First-principles data

Q: What does DFT-r2SCAN give for Fe4N in P-43m (remark: another spin order may be lower)?
A: The magnetic moment is 9.47 μB per formula unit.

Task: estimate the DFT-r2SCAN result for SmMgCuAs2 in P3m1 (remark: 4f moments left out).
Answer: magnetic moment 0.00 μB per formula unit

Q: What does DFT-r2SCAN give for VNi6Ge6 in P6/mmm (remark: another spin order may be lower)?
A: The magnetic moment is 2.41 μB per formula unit.

Q: What does DFT-r2SCAN give for ZrHg3 in Pm-3m?
A: The magnetic moment is 0.00 μB per formula unit.

Q: What does DFT-PBE give for TiCr3N4 in Pm-3m?
A: The magnetic moment is 7.89 μB per formula unit.

Q: What does DFT-r2SCAN give for LuSc2Pt4In in R3m?
A: The magnetic moment is 0.00 μB per formula unit.

Q: What does revTPSS give for Mn2IrAg in P4/mmm?
A: The magnetic moment is 0.00 μB per formula unit.

Q: What does DFT-r2SCAN give for RuOsP8 in P-31c?
A: The magnetic moment is 0.00 μB per formula unit.

Task: estimate the DFT-PBE result for Hf5Ir3 in P63/mcm.
Answer: magnetic moment 0.00 μB per formula unit

Q: What does r2SCAN+D4 give for LaBi2O4I in P4/mmm?
A: The magnetic moment is 0.00 μB per formula unit.

Task: estimate the DFT-r2SCAN result for In2AlO2 in P-3m1.
Answer: magnetic moment 0.00 μB per formula unit

Task: estimate the r2SCAN+rVV10 result for YZnAsO in P4/nmm.
Answer: magnetic moment 0.00 μB per formula unit

Q: What does r2SCAN+rVV10 give for Nb6Pd7Al16 in Fm-3m?
A: The magnetic moment is 3.14 μB per formula unit.

Task: estimate the DFT-HSE06 result for ScAlN2 in Pmc21.
Answer: magnetic moment 0.00 μB per formula unit

Q: What does DFT (LDA) give for Mn2Fe5PtB4 in Pm (remark: doubtful; another spin order may be lower)?
A: The magnetic moment is 7.13 μB per formula unit.

Q: What does r2SCAN+D4 give for TiI2F2 in Immm?
A: The magnetic moment is 0.00 μB per formula unit.